Calculated properties

formula, symmetry, system, theory, remark, result, lab value
kesterite Ag2ZnSiS4, -, uniaxial [110] strain of -0.8%, PBEsol, -, "strain energy 0.277 meV atom⁻¹; uniaxial stress (+ tensile, − compressive) -0.551 GPa", -
C12H8Br2O, Ccc2, -, HSE06, -, calculated Eg 4.19 eV, -
Zn2NiAsO6, C2/c, -, r2SCAN+U shifted to the HSE06 gap, -, "index of refraction at 589 nm along a principal axis tilted 36° from a 2.03; refractive index (589 nm, 31° from c) 2.34; refractive index for 589 nm light polarised parallel to the b-axis 2.47", -
HgMgSe2, Cmc21, -, r2SCAN, -, CBM effective mass 0.25 m₀, -
NpCmPo6, Amm2, -, r2SCAN+rVV10, -, calculated Eg 0.00 eV, -
CsCaBiCl6, P312, -, r2SCAN+rVV10, -, me* (∥ ab) 1.4 m₀; effective electron mass in the c direction 1.2 m₀, -
titanium ditelluride, R-3m, -, HSE06+D3(BJ), -, frequency of the lowest Γ-point optical mode (negative values denote imaginary frequencies) 104.2 cm^-1, -
Sr2ZrPt7Ge3, I-4m2, -, r2SCAN, -, DOS(EF) 0.37 per eV per atom, -
Rb3K2AgI6, C2/m, -, r2SCAN+rVV10, -, energy above the ground-state hull 49 meV atom⁻¹; cohesive energy (E_coh) 2.78 eV per atom; theoretical density 3.93 g/cm^3; ΔHf (incl. SOC) -1.411 eV per atom, -
Ga4Te3, Pnnm, -, r2SCAN+rVV10, -, "Pugh's ductility index (B/G) 1.36; longitudinal sound velocity 3.41 km/s; transverse sound velocity 2.08 km/s; Debye velocity 2.29 km/s; Debye temp. 229 K; κL,min 0.47 W/mK", -
stannite Cu2CdGeSe4, I-42m, -2.4% uniaxial strain along [110], SOGGA, -, "strain energy 2.835 meV atom⁻¹; uniaxial stress (+ tensile, − compressive) -1.651 GPa", -
LiBrO3, P21, -, r2SCAN+rVV10, -, E_f -0.64 eV per atom, "LiBrO3 (phase not stated): formation enthalpy -356.4 kJ/mol, or -0.7388 eV/atom (single crystal, 298 K)"
CoAlCl6, -, "neutral missing Al atom (v_Al) in a sheet, 32-atom supercell", r2SCAN, "doubtful: the run may have ended in a false, metastable or unconverged electronic or spin state", E_vac − E_VBM 7.51 eV, -
Ba3InB9O18, P63/m, -, r2SCAN, -, per-atom electron population of the occupied Ba(5p) states 5.9; DOS-weighted average of E − E_VBM over occupied Ba 5p states -9.97 eV; per-atom electron population of the occupied In(5s) states 0.5; DOS-weighted average of E − E_VBM over occupied In 5s states -5.15 eV; per-atom electron population of the occupied In(5p) states 0.8; DOS-weighted average of E − E_VBM over occupied In 5p states -3.66 eV, -
lanthanum monosilicide, Cmcm, -, r2SCAN, -, slope of ln(magnetic moment) vs. ln(volume) 7.28; bulk modulus −V(∂P/∂V) 65.0 GPa, -
Ca5ZnO6, C2/m, "Zn-on-Ca antisite defect (Zn_Ca), Wyckoff position 4g (0, 0.34, 0)", r2SCAN with HSE06 band edges, further charges may be stable, (0/1+) donor level above the valence band 0.98 eV; (0/1+) donor level below the conduction band 4.17 eV, -